DFT results

Within DFT (r2SCAN), Y4MgAg2Au (R-3m) is found to have an E above hull of 32 meV atom⁻¹, an atomisation energy per atom of 3.84 eV/atom, a Fermi-level density of states of 0.72 per eV per atom, a band value of the electronic specific heat coefficient of 13.60 mJ/(mol K²), a ρ of 6.73 g/cm^3 and a formation energy E_f calculated with spin–orbit coupling (SOC) of -0.434 eV/atom.

Within DFT (r2SCAN), Sr2MgRh2 (P4/mbm) is found to have an E above hull of 91 meV atom⁻¹, an atomisation energy per atom of 3.46 eV/atom, a Fermi-level density of states of 0.30 per eV per atom, a band value of the electronic specific heat coefficient of 3.50 mJ/(mol K²) and a ρ of 5.60 g/cm^3.

Within DFT (r2SCAN), Nb2VAlB8 (No. 191) is found to have an E above hull of 33 meV atom⁻¹, an atomisation energy per atom of 6.46 eV/atom, a Fermi-level density of states of 0.29 per eV per atom, a band value of the electronic specific heat coefficient of 8.0 mJ/(mol K²) and a ρ of 5.57 g/cm^3.

SrEu2Al2Ge4 (C2/m) was studied in DFT (r2SCAN), where its E above hull equals 0.0 meV atom⁻¹, its atomisation energy per atom equals 3.84 eV/atom, its Fermi-level density of states equals 0.15 per eV per atom, its band value of the electronic specific heat coefficient equals 3.15 mJ/(mol K²) and its ρ equals 5.80 g/cm^3.

Hf6SnC (No. 148) was studied in DFT (r2SCAN), where its E above hull equals 76 meV atom⁻¹, its atomisation energy per atom equals 6.50 eV/atom, its Fermi-level density of states equals 0.61 per eV per atom, its band value of the electronic specific heat coefficient equals 11.52 mJ/(mol K²), its ρ equals 12.42 g/cm^3 and its formation energy E_f calculated with spin–orbit coupling (SOC) equals -0.375 eV/atom.

La4Pt2In (No. 55) was studied in DFT (r2SCAN), where its E above hull equals 100 meV atom⁻¹, its atomisation energy per atom equals 5.07 eV/atom, its Fermi-level density of states equals 0.67 per eV per atom, its band value of the electronic specific heat coefficient equals 10.99 mJ/(mol K²), its ρ equals 8.64 g/cm^3 and its formation energy E_f calculated with spin–orbit coupling (SOC) equals -0.846 eV/atom.

Within DFT (r2SCAN), Sr2NiGa7 (No. 115) is found to have an E above hull of 68 meV atom⁻¹, an atomisation energy per atom of 3.26 eV/atom, a Fermi-level density of states of 0.36 per eV per atom, a band value of the electronic specific heat coefficient of 8.5 mJ/(mol K²) and a ρ of 6.02 g/cm^3.

Within DFT (r2SCAN), TaV2Si6 (No. 21) is found to have an E above hull of 23 meV atom⁻¹, an atomisation energy per atom of 5.47 eV/atom, a Fermi-level density of states of 0.48 per eV per atom, a band value of the electronic specific heat coefficient of 10.17 mJ/(mol K²), a ρ of 6.31 g/cm^3 and a formation energy E_f calculated with spin–orbit coupling (SOC) of -0.439 eV/atom.

Zr5CuAl2 (No. 55) was studied in DFT (r2SCAN), where its E above hull equals 83 meV atom⁻¹, its atomisation energy per atom equals 5.21 eV/atom, its Fermi-level density of states equals 0.87 per eV per atom, its band value of the electronic specific heat coefficient equals 16.40 mJ/(mol K²) and its ρ equals 5.99 g/cm^3.

La2MnIr4P3 (No. 115) was studied in DFT (r2SCAN), where its E above hull equals 60 meV atom⁻¹, its atomisation energy per atom equals 6.00 eV/atom, its Fermi-level density of states equals 0.47 per eV per atom, its band value of the electronic specific heat coefficient equals 11.0 mJ/(mol K²), its ρ equals 11.56 g/cm^3 and its formation energy E_f calculated with spin–orbit coupling (SOC) equals -1.009 eV/atom.

CaZnGa3 (No. 119) was studied in DFT (r2SCAN), where its E above hull equals 0.0 meV atom⁻¹, its atomisation energy per atom equals 2.85 eV/atom, its Fermi-level density of states equals 0.19 per eV per atom, its band value of the electronic specific heat coefficient equals 2.25 mJ/(mol K²) and its ρ equals 5.49 g/cm^3.

Within DFT (r2SCAN), Y5Ge3 (No. 193) is found to have an E above hull of 0.0 meV atom⁻¹, an atomisation energy per atom of 4.96 eV/atom, a Fermi-level density of states of 0.49 per eV per atom, a band value of the electronic specific heat coefficient of 9.36 mJ/(mol K²) and a ρ of 5.46 g/cm^3. In experiments on it, the density is 5.4 g/cm³ (hexagonal).

VIr6Al5 (No. 71) was studied in DFT (r2SCAN), where its E above hull equals 35 meV atom⁻¹, its atomisation energy per atom equals 6.38 eV/atom, its Fermi-level density of states equals 0.16 per eV per atom, its band value of the electronic specific heat coefficient equals 4.6 mJ/(mol K²), its ρ equals 13.66 g/cm^3 and its formation energy E_f calculated with spin–orbit coupling (SOC) equals -0.905 eV/atom.

Within DFT (r2SCAN), IrAuIn4 (No. 123) is found to have an E above hull of 0.0 meV atom⁻¹, an atomisation energy per atom of 3.67 eV/atom, a Fermi-level density of states of 0.46 per eV per atom, a band value of the electronic specific heat coefficient of 6.54 mJ/(mol K²), a ρ of 10.49 g/cm^3 and a formation energy E_f calculated with spin–orbit coupling (SOC) of -0.320 eV/atom.

Within DFT (r2SCAN), Ca2BiO4 (No. 55) is found to have an E above hull of 42 meV atom⁻¹, an atomisation energy per atom of 4.87 eV/atom, a Fermi-level density of states of 0.31 per eV per atom, a band value of the electronic specific heat coefficient of 5.04 mJ/(mol K²), a ρ of 5.86 g/cm^3 and a formation energy E_f calculated with spin–orbit coupling (SOC) of -2.258 eV/atom.

Within DFT (r2SCAN), NpMoC2 (No. 62) is found to have an E above hull of 0.0 meV atom⁻¹, an atomisation energy per atom of 6.63 eV/atom, a Fermi-level density of states of 0.45 per eV per atom, a band value of the electronic specific heat coefficient of 4.28 mJ/(mol K²), a ρ of 11.54 g/cm^3 and a formation energy E_f calculated with spin–orbit coupling (SOC) of -0.355 eV/atom.

Within DFT (r2SCAN), Ti4Au3Al2 (No. 12) is found to have an E above hull of 87 meV atom⁻¹, an atomisation energy per atom of 4.46 eV/atom, a Fermi-level density of states of 0.55 per eV per atom, a band value of the electronic specific heat coefficient of 11.70 mJ/(mol K²), a ρ of 9.32 g/cm^3 and a formation energy E_f calculated with spin–orbit coupling (SOC) of -0.463 eV/atom.

Within DFT (r2SCAN), LaFe9Si4 (No. 140) is found to have an E above hull of 33 meV atom⁻¹, an atomisation energy per atom of 4.90 eV/atom, a Fermi-level density of states of 0.67 per eV per atom, a band value of the electronic specific heat coefficient of 22.3 mJ/(mol K²) and a ρ of 6.61 g/cm^3.

LaCu2Ag2 (No. 139) was studied in DFT (r2SCAN), where its E above hull equals 70 meV atom⁻¹, its atomisation energy per atom equals 3.62 eV/atom, its Fermi-level density of states equals 0.44 per eV per atom, its band value of the electronic specific heat coefficient equals 5.15 mJ/(mol K²) and its ρ equals 8.28 g/cm^3.

Within DFT (r2SCAN), Ag3Pb4F12 (No. 204) is found to have an E above hull of 86 meV atom⁻¹, an atomisation energy per atom of 3.59 eV/atom, a Fermi-level density of states of 0.65 per eV per atom, a band value of the electronic specific heat coefficient of 28.9 mJ/(mol K²), a ρ of 6.25 g/cm^3 and a formation energy E_f calculated with spin–orbit coupling (SOC) of -1.910 eV/atom.

BaAu2AlGe (No. 129) was studied in DFT (r2SCAN), where its E above hull equals 62 meV atom⁻¹, its atomisation energy per atom equals 3.88 eV/atom, its Fermi-level density of states equals 0.44 per eV per atom, its band value of the electronic specific heat coefficient equals 5.15 mJ/(mol K²), its ρ equals 9.26 g/cm^3 and its formation energy E_f calculated with spin–orbit coupling (SOC) equals -0.625 eV/atom.

Within DFT (r2SCAN), Ca2CoGa6 (No. 164) is found to have an E above hull of 111 meV atom⁻¹, an atomisation energy per atom of 3.24 eV/atom, a Fermi-level density of states of 0.42 per eV per atom, a band value of the electronic specific heat coefficient of 8.82 mJ/(mol K²) and a ρ of 5.64 g/cm^3.

Ta2NiS6 (No. 12) was studied in r2SCAN+rVV10, where its E above hull equals 0.0 meV atom⁻¹, its atomisation energy per atom equals 5.43 eV/atom, its Fermi-level density of states equals 0.13 per eV per atom, its band value of the electronic specific heat coefficient equals 2.79 mJ/(mol K²), its ρ equals 5.94 g/cm^3 and its formation energy E_f calculated with spin–orbit coupling (SOC) equals -0.977 eV/atom.

CaTaB4 (No. 191) was studied in DFT (r2SCAN), where its E above hull equals 0.0 meV atom⁻¹, its atomisation energy per atom equals 6.40 eV/atom, its Fermi-level density of states equals 0.30 per eV per atom, its band value of the electronic specific heat coefficient equals 4.26 mJ/(mol K²), its ρ equals 7.06 g/cm^3 and its formation energy E_f calculated with spin–orbit coupling (SOC) equals -0.593 eV/atom.